{"compound": "YAu4Si2", "space_group": "Cmmm", "method": "r2SCAN", "450 nm reflectance [%]": 50, "550 nm reflectance [%]": 53, "633 nm reflectance [%]": 55, "650 nm reflectance [%]": 55}
{"compound": "NbRh2", "space_group": "Cmmm", "method": "r2SCAN", "450 nm reflectance [%]": 62, "550 nm reflectance [%]": 62, "633 nm reflectance [%]": 65, "650 nm reflectance [%]": 65}
{"compound": "Sc2Ag8Zn", "space_group": "C2/m", "method": "r2SCAN", "450 nm reflectance [%]": 48, "550 nm reflectance [%]": 52, "633 nm reflectance [%]": 54, "650 nm reflectance [%]": 55}
{"compound": "PtSbSe4", "space_group": "C2/m", "method": "r2SCAN+rVV10", "450 nm reflectance [%]": 49, "550 nm reflectance [%]": 44, "633 nm reflectance [%]": 43, "650 nm reflectance [%]": 42}
{"compound": "Ce2PaO6", "space_group": "P-3m1", "method": "r2SCAN", "450 nm reflectance [%]": 19, "550 nm reflectance [%]": 17, "633 nm reflectance [%]": 17, "650 nm reflectance [%]": 16}
{"compound": "SrMg2Au2", "space_group": "I4/mmm", "method": "r2SCAN", "450 nm reflectance [%]": 71, "550 nm reflectance [%]": 75, "633 nm reflectance [%]": 70, "650 nm reflectance [%]": 69}
{"compound": "CePt2B", "space_group": "P6222", "method": "r2SCAN", "450 nm reflectance [%]": 44, "550 nm reflectance [%]": 46, "633 nm reflectance [%]": 49, "650 nm reflectance [%]": 50}
{"compound": "ScMn3Rh4", "space_group": "Im-3m", "method": "r2SCAN", "450 nm reflectance [%]": 45, "550 nm reflectance [%]": 49, "633 nm reflectance [%]": 56, "650 nm reflectance [%]": 57}
{"compound": "TaVGe", "space_group": "Pnma", "method": "r2SCAN", "450 nm reflectance [%]": 49, "550 nm reflectance [%]": 49, "633 nm reflectance [%]": 52, "650 nm reflectance [%]": 53}
{"compound": "Au8Sn2Si", "space_group": "C2/m", "method": "r2SCAN", "450 nm reflectance [%]": 63, "550 nm reflectance [%]": 73, "633 nm reflectance [%]": 75, "650 nm reflectance [%]": 75}
{"compound": "LaYSc6", "space_group": "P-6m2", "method": "r2SCAN", "450 nm reflectance [%]": 61, "550 nm reflectance [%]": 58, "633 nm reflectance [%]": 56, "650 nm reflectance [%]": 55}
{"compound": "Zr4InC2", "space_group": "R-3m", "method": "r2SCAN", "450 nm reflectance [%]": 44, "550 nm reflectance [%]": 45, "633 nm reflectance [%]": 51, "650 nm reflectance [%]": 52}
{"compound": "Cr3GaC", "space_group": "Pm-3m", "method": "r2SCAN", "450 nm reflectance [%]": 49, "550 nm reflectance [%]": 51, "633 nm reflectance [%]": 50, "650 nm reflectance [%]": 51}
{"compound": "Ca3Rh4In4", "space_group": "I-43m", "method": "r2SCAN", "450 nm reflectance [%]": 46, "550 nm reflectance [%]": 45, "633 nm reflectance [%]": 57, "650 nm reflectance [%]": 59}
{"compound": "Sc2SnTe", "space_group": "I41/amd", "method": "r2SCAN+rVV10", "450 nm reflectance [%]": 43, "550 nm reflectance [%]": 44, "633 nm reflectance [%]": 44, "650 nm reflectance [%]": 44}
{"compound": "ZrTiAg4", "space_group": "P4/mmm", "method": "r2SCAN", "450 nm reflectance [%]": 44, "550 nm reflectance [%]": 53, "633 nm reflectance [%]": 55, "650 nm reflectance [%]": 54}